DFT results

Task: estimate the r²SCAN result for orthorhombic Nb-Ti-Mo compound NbTiMo2 in No. 65 (using the NbWMo2 cell parameters).
Answer: density of states within about 0.2 eV of the Fermi energy 1.042 states/eV per atom, average vF 3.945 10⁵ m/s, orientationally averaged unscreened plasma frequency 6.529 eV and ρ0λ averaged over transport directions 6.810 10⁻¹⁶ Ω m²

Q: What does r2SCAN+SOC give for tetragonal MoPdSi2 (molybdenum palladium silicide) in No. 123?
A: The density of states within about 0.2 eV of the Fermi energy is 0.506 states/eV per atom, the average vF is 3.994 10⁵ m/s, the Voigt–Reuss–Hill shear modulus is 24.57 GPa, the aggregate Young's modulus Y (VRH) is 70.64 GPa, the elastic constant C11 is 248.3 GPa and the elastic constant C12 is 192.3 GPa.

Q: What does GGA-PBEsol give for alpha-Sn in Fd-3m (-2% biaxial strain in the (001) plane)?
A: The density of states within about 0.2 eV of the Fermi energy is 0.064 states/eV per atom, the Voigt–Reuss–Hill shear modulus is 22.32 GPa, the aggregate Young's modulus Y (VRH) is 57.77 GPa, the strain energy per atom is 6.097 meV per atom, the direction-averaged in-plane stress σip (positive for tension) is -1.269 GPa and the Voigt-Reuss-Hill Poisson ratio ν_VRH is 0.294.
In the lab, unstrained Sn (I41/amd) shows a Young's modulus of 54.3 GPa (polycrystal, 291 K, cast, static or longitudinal vibrations) and a Poisson's ratio of 0.33 (293 K, annealed). In the lab, unstrained Sn (body-centred tetragonal, I41/amd) shows a shear modulus of 19 GPa.

Q: What does r²SCAN give for L11 CuPt (P = 1.5 GPa)?
A: The density of states within about 0.2 eV of the Fermi energy is 0.385 states/eV per atom and the average vF is 8.077 10⁵ m/s.